Simulation summary

Within r2SCAN meta-GGA, Ba₄YRu₃O₁₂ (Cm) is found to have a convex hull distance ΔE_hull of 5 meV per atom, a cohesive energy of the solid of 5.66 eV/atom and a theoretical density of 6.47 g/cm³.

GdTbO₂S (P3m1) was studied in r2SCAN meta-GGA (remark: 4f levels left out), where its convex hull distance ΔE_hull equals 1 meV per atom, its theoretical density equals 7.47 g/cm³ and its M_tot (excl. Tb 4f) equals 0.00 μB per formula unit.

Within r2SCAN meta-GGA, Ag₂CdGeS₄ (Pna2₁) is found to have a convex hull distance ΔE_hull of 0.0 meV per atom, a cohesive energy of the solid of 3.26 eV/atom and a theoretical density of 4.76 g/cm³. Measurements on it find a density of 4.827 g/cm³ (orthorhombic, Pna2_1, X-ray density).

Within r²SCAN+U, Rb₂AuPuO₆ (I4/mmm) is found to have a convex hull distance ΔE_hull of 36 meV per atom and a theoretical density of 7.20 g/cm³.

Within r²SCAN+U, BeMnPaO₅ (C2/c) is found to have a convex hull distance ΔE_hull of 75 meV per atom, a theoretical density of 7.06 g/cm³ and a DFT+SOC formation energy of -3.064 eV/atom.

Eu5(BO3)3F (Pnma) was studied in r2SCAN meta-GGA, where its convex hull distance ΔE_hull equals 16 meV per atom, its cohesive energy of the solid equals 6.23 eV/atom and its theoretical density equals 6.45 g/cm³.

MgHgSnS₄ (Imma) was studied in r2SCAN meta-GGA, where its convex hull distance ΔE_hull equals 3 meV per atom, its cohesive energy of the solid equals 3.22 eV/atom, its theoretical density equals 4.99 g/cm³ and its DFT+SOC formation energy equals -0.758 eV/atom.

Na₂PtH₂F₈ (C2/m) was studied in r2SCAN meta-GGA, where its convex hull distance ΔE_hull equals 0.0 meV per atom, its cohesive energy of the solid equals 3.62 eV/atom, its theoretical density equals 4.42 g/cm³ and its DFT+SOC formation energy equals -2.124 eV/atom.

C₁₆H₃₆Cu₂F₁₂N₆O₄P₂ (P1̄) was studied in r²SCAN+rVV10, where its convex hull distance ΔE_hull equals 154 meV per atom, its cohesive energy of the solid equals 4.28 eV/atom and its theoretical density equals 1.95 g/cm³.

Within r2SCAN meta-GGA, Cs3Hg2CdF9 (P-3m1) is found to have a convex hull distance ΔE_hull of 0.0 meV per atom, a cohesive energy of the solid of 3.17 eV/atom, a theoretical density of 6.37 g/cm³ and a DFT+SOC formation energy of -2.370 eV/atom.

KTlPbS₂ (C2/m) was studied in r²SCAN+rVV10, where its convex hull distance ΔE_hull equals 94 meV per atom, its cohesive energy of the solid equals 3.23 eV/atom, its theoretical density equals 5.54 g/cm³ and its DFT+SOC formation energy equals -0.673 eV/atom.

CsPbInF₆ (Imma) was studied in r2SCAN meta-GGA, where its convex hull distance ΔE_hull equals 37 meV per atom, its cohesive energy of the solid equals 4.02 eV/atom, its theoretical density equals 5.37 g/cm³ and its DFT+SOC formation energy equals -2.740 eV/atom.